Calculated properties

At the r2SCAN level, ZnNiGe [Pmmm] shows a density of states within about 0.2 eV of the Fermi energy of 0.443 states/eV per atom and a mean magnitude of the group velocity on the Fermi surface of 6.985 10⁵ m/s.